Computed values

[PBEsol] chalcopyrite LiInSe2: lowest zone-center optical phonon frequency (negative if imaginary) = 57.97 1/cm, mean electronic dielectric constant ε_∞ = 6.066, long-wavelength refractive index n_∞ averaged over polarisation directions = 2.463, Δn (n_e − n_o) = 0.083 [lab value: LiInSe2 (Pna21): refractive index = 2.4331 (single crystal, at 650 nm, middle principal value, as-grown crystal, n_Y)]
[BEEF-vdW] BaScHg2Al2 in P-3m1: lowest zone-center optical phonon frequency (negative if imaginary) = 49.21 1/cm
[WC] LiSrZnF6 in P312, -0.75% biaxial strain in the (0001) plane: lowest zone-center optical phonon frequency (negative if imaginary) = 84.50 1/cm
[PBEsol] Rh2Al3 in P-3m1, on the lattice of Pt2Al3: lowest zone-center optical phonon frequency (negative if imaginary) = 156.9 1/cm